Calculated properties

Ti3C2 (P-3m1, no. 164) / r2SCAN meta-GGA / total spin moment: 0.00 μB per formula unit
Fe2Ir2Al (I4/mmm, no. 139) / r2SCAN meta-GGA / net magnetic moment: 7.31 μB per formula unit
Sr2VInAl2S8 (P-42m, no. 111) / B1WC (remark: another spin order may be lower) / net magnetic moment: 2.00 μB/formula unit
MgCdS2 (P3m1, no. 156) / r2SCAN meta-GGA / magnetic moment per formula unit: 0.00 μB
KEuPSe4 (P21/m, no. 11) / B3LYP / M_tot per f.u.: 7.0 μ_B
GdMgCu (P-62m) / r2SCAN meta-GGA / magnetic moment: 8.0 μB/formula unit
Y3C12Se2 (P-3m1, no. 164) / rev-vdW-DF2 / total moment μ_tot: 0.00 μB per formula unit
lithium metasilicate (C2221, no. 20) / r2SCAN meta-GGA / M_tot per f.u.: 0.00 μ_B
CeAu6Si2 (P4/mmm, no. 123) / PBEsol+SOC (remark: another spin order may be lower) / net magnetic moment: 0.66 μB/formula unit
Sr2ScF7 (P21/c) / r2SCAN meta-GGA / total magnetic moment: 0.00 μB per formula unit
Ti4CN3 (R-3m, no. 166) / r2SCAN meta-GGA / net magnetic moment: 0.00 μB per formula unit
Rb4GeSi2Te6 (P1) / r2SCAN meta-GGA / total spin moment: 0.00 μB/formula unit
Ag2Cu2TeO6 (C2/m, no. 12) / DFT (PBEsol) (remark: not the ground state) / total spin moment: 1.91 μB/formula unit
LaTeCl (P4/nmm, no. 129) / HSE06 hybrid DFT / total magnetic moment per formula unit: 0.00 μB
ScNb3B8 (P6/mmm, no. 191) / r2SCAN meta-GGA / total spin moment per formula unit: 0.00 μB
LaAl3Si3 (R-3, no. 148) / HSEsol / magnetic moment: 0.00 μB/formula unit
MoBO4 (I-4, no. 82) / r2SCAN meta-GGA (remark: another spin order may be lower) / magnetic moment: 1.00 μB per formula unit
Al2HfTi2O9 (R-3c) / r2SCAN meta-GGA / net moment: 0.00 μB/formula unit
Ca5V3O12 (Pnma, no. 62) / r2SCAN meta-GGA (remark: the magnetic order is undecided) / net moment: 1.0 μB/formula unit
VCr2O6 (P-421m, no. 113) / r2SCAN meta-GGA (remark: another spin order may be lower) / magnetic moment: 5.00 μB per formula unit
alpha-yttrium pyrosilicate / r2SCAN meta-GGA / magnetic moment: 0.00 μB/formula unit
Mg4TlPb3 (Im-3m, no. 229) / r2SCAN meta-GGA / magnetic moment per formula unit: 0.00 μB
MgRhIn4 (Pmma, no. 51) / r2SCAN meta-GGA / total magnetic moment per formula unit: 0.00 μB
HP-bismuth(III) oxide / r2SCAN meta-GGA / net magnetic moment: 0.00 μB/formula unit